DFT results

Zn$_2$SnGeP$_4$ [#82], free holes | r²SCAN + SOC | Seebeck coefficient at 600 K and a carrier concentration of 1e+18 cm⁻³: 628 μV/K | Seebeck coefficient at 600 K and a carrier concentration of 1e+19 cm⁻³: 430 μV/K | Seebeck coefficient at 600 K and a carrier concentration of 1e+20 cm⁻³: 240 μV/K | Seebeck coefficient at 600 K and a carrier concentration of 1e+21 cm⁻³: 83 μV/K
Mg$_2$CdSeS$_2$ [#36] | DFT (r2SCAN) | RMS displacement per Cartesian direction of Mg atoms at 0 K: 6.0 pm | RMS displacement per Cartesian direction of Mg atoms at 300 K: 11.6 pm | RMS displacement per Cartesian direction of S atoms at 0 K: 5.4 pm | RMS displacement per Cartesian direction of S atoms at 300 K: 10.9 pm | RMS displacement per Cartesian direction of Se atoms at 0 K: 4.5 pm | RMS displacement per Cartesian direction of Se atoms at 300 K: 11.3 pm
MnCo3N [Pm-3m] | DFT (r2SCAN) | elastic constant C$_{11}$: 412 GPa | elastic constant C$_{12}$: 122 GPa | elastic constant C$_{44}$: 107 GPa
NaPbTi$_2$O$_6$ [#15] | DFT (r2SCAN) | Bader volume averaged over Na sites: 9.4 Å3 | Bader volume averaged over Pb sites: 17.5 Å3 | Bader volume averaged over Ti sites: 8.5 Å3 | Bader volume averaged over O sites: 17.7 Å3
GaAlS$_3$ [#9], T = 600 K | DFT (r2SCAN) | third- to second-order force ratio F$_3$/F$_2$ in percent at classical thermal displacements: 24 | percentage contribution of four-phonon processes to the scattering of heat-carrying phonons: 18 | percent of lattice heat conduction due to interband phonon tunneling: 5
CsSrCO3F [P-6m2], -0.75% biaxial strain in the (11-20) plane | DD-RSH-CAM | theoretical min. direct gap: 9.085 eV
CaPdAgZn [#160], substitutional lithium impurity at the palladium site, 1-in-8 replacement | DFT (PBEsol) | DOS near E$_F$ (about ±0.4 eV): 0.414 states/eV per atom
silinaite (NaLiSi$_2$O$_5$·2H$_2$O), electrons as charge carriers | r²SCAN + SOC | peak relaxation-time-normalized power factor at 300 K: 3.0 ×10¹⁰ W/(m K² s) | peak relaxation-time-normalized power factor at 600 K: 8.4 ×10¹⁰ W/(m K² s) | peak relaxation-time-normalized power factor at 900 K: 15 ×10¹⁰ W/(m K² s)
AlN [Fm-3m], (210) surface, ending in AlN over AlN, from the bulk band edges | DFT (r2SCAN) | surface ionisation energy: 5.21 eV; vs experimental value: AlN (P63mc): surface ionisation energy 9.5 eV (air-exposed epitaxial film, unchanged after sputter and anneal, synchrotron ARUPS)
ordered Hf$_{0.875}$Zr$_{0.125}$O$_2$ [#2] | DFT (r2SCAN) | α$_e$: 2.93 | electron polaron binding energy E$_p$: 244 meV | electron polaron effective mass: 3.6 m₀ | Fröhlich polaron coupling constant for holes: 3.65 | polaronic binding energy of a hole: 309 meV
Sc$_6$O (0001) [#162], top layer 3 Sc, then O | DFT (r2SCAN) | tensile surface stress τ averaged over in-plane directions: 1.0 N/m
amorphous Si64Na27P9 oxide | r²SCAN+rVV10 (remark: a learned potential made the glass) | optical dielectric constant: 2.20 | zero-frequency dielectric constant: 5.20
AlGa3P2N2 [I4/mmm] | DFT (PBEsol) (remark: doubtful: the cell and its end members may not have kept one structure) | alloy formation enthalpy from the P4/mmm parent compounds Ga$_2$PN and Al$_2$PN: -5.044 meV per atom
Hf$_2$TiPdN [#123] | DFT (r2SCAN) | EFG tensor eigenvalue V$_{zz}$ for Hf: -27.9 ×10²¹ V/m² | electric field gradient asymmetry η at the hafnium nucleus: 0.11 | magnitude of C$_Q$(Hf): 2272 MHz | highest Hf NQR frequency: 486 MHz | EFG tensor eigenvalue V$_{zz}$ for Ti: -9.61 ×10²¹ V/m² | electric field gradient asymmetry η at the titanium nucleus: 0.00
Rh$_2$VAl [#123] | DFT (r2SCAN) | density of states at the Fermi level: 0.45 per eV per atom
ordered Zr$_{0.5}$Ti$_{0.5}$O$_2$ [#109] | DFT (r2SCAN) | magnitude of C$_Q$(Ti): 23.4 MHz | highest Ti NQR frequency: 4.82 MHz